RbAl(SO4)2 (aluminum rubidium sulfate) (P-3m1); r2SCAN; mh* (ab plane): 2.8 m0; c-axis hole effective mass: 5.8 m0
Na2TlInCl6 (R3); r2SCAN+rVV10; mh* (ab plane): 4.9 m0; c-axis hole effective mass: 3.5 m0
α-silver aluminium oxide; r2SCAN; mh* (ab plane): 1.3 m0; c-axis hole effective mass: 1.5 m0
Ba4MnRuO8 (Cmmm); r2SCAN+U; c-axis hole effective mass: 0.39 m0; a-axis hole effective mass: 0.39 m0
LiAgRhF5 (C2/c); r2SCAN; c-axis hole effective mass: 2.0 m0; hole effective mass perpendicular to the bc plane: 40 m0
GdCuO3 (Pnma); r2SCAN; hole mass along the b-axis: 2.7 m0; c-axis hole effective mass: 2.8 m0; a-axis hole effective mass: 4.5 m0
BaLaInO4 (P21/c); r2SCAN; effective hole mass along a direction tilted 2° from the c axis: 0.82 m0; hole mass along the b-axis: 4.1 m0; hole effective mass at 2° from the a* axis: 5.9 m0
C16H11NOS2 (P-1); r2SCAN+rVV10; effective mass of holes at 2° to the b-axis: 3.9 m0; m* of holes at 18° from the a-axis: 5.4 m0
NaLi3CoTeO6 (C2); r2SCAN+U; hole mass along the b-axis: 2.2 m0; m* of holes at 5° from the a-axis: 3.6 m0; hole mass 5° off the ab-plane normal: 15 m0
Na4IrO5 (P-1); r2SCAN; m*h (10° off [10−1]): 13 m0; m*h (14° off [111]): 19 m0; effective mass of holes at 18° to the b-axis: 37 m0
Ba2PdCl6 (P2_1/c); r2SCAN+rVV10; c-axis hole effective mass: 2.2 m0; hole mass along the b-axis: 5.2 m0
PbFeCr2F8 (P-1); r2SCAN+U; m*h (13° off [011]): 11 m0; m*h (24° off [11−1]): 27 m0